Ag2SiTe2Se (space group Cmc21) by r2SCAN with spin–orbit coupling (remark: The undoped crystal's own electrons and holes change the coefficient by 10 μV/K or more up to 10¹⁸ per cm³ at 600 K and up to 10¹⁹ at 900 K, and the second set's often at heavier doping and lower temperature too. Those values hang on the gap, and on giving electrons and holes the same relaxation time. r2SCAN usually makes a gap too narrow. HSE06 gives these bands a gap of 1.03 eV) => undoped Seebeck coefficient (600 K) -330 μV/K, undoped Seebeck coefficient (900 K) -146 μV/K
SnPd6Ni (space group P4/mmm) by r²SCAN => states at Fermi level with spin-orbit coupling 0.89 per eV per atom
Tm6TeO12 (space group R-3) by r²SCAN => distance to the next valence band 0.00 eV
Cs2RbCrH6 (space group Fm-3m) by r²SCAN => electrons per atom (filled shells, Cs 5p) 6.0, band centre from the valence band top (filled shells, Cs 5p) -8.03 eV, electrons per atom (filled shells, Rb 4p) 6.0, band centre from the valence band top (filled shells, Rb 4p) -11.08 eV, electrons per atom (filled shells, Cr 3d) 4.8, band centre from the valence band top (filled shells, Cr 3d) -0.59 eV